compound	symmetry	theory	result
BaMgAu2Zn	No. 119	r²SCAN	shear modulus 17.8 GPa; Young's modulus 48.1 GPa; Poisson ratio 0.35; density 8.63 g/cm³; hydrostatic bulk modulus 54.5 GPa; universal anisotropy index 0.47
La2PdCu3Al4	No. 115	r²SCAN	shear modulus 31.4 GPa; Young's modulus 84.4 GPa; Poisson ratio 0.34; density 5.99 g/cm³; hydrostatic bulk modulus 90.4 GPa; universal anisotropy index 0.87
CsHgScTe3	No. 63	r2SCAN+rVV10	shear modulus 16 GPa; Young's modulus 39 GPa
Au4Si	No. 121	r²SCAN	shear modulus 27.0 GPa; Young's modulus 75.6 GPa; Poisson ratio 0.40; density 15 g/cm³; hydrostatic bulk modulus 114 GPa; universal anisotropy index 1.9
SrSn3O7	P-1	r²SCAN	shear modulus 83 GPa; Young's modulus 211 GPa
YFeF5	No. 15	r2SCAN+U	shear modulus 33.2 GPa; Young's modulus 89.0 GPa; Poisson ratio 0.34; density 3.78 g/cm³; hydrostatic bulk modulus 91.5 GPa; universal anisotropy index 4.2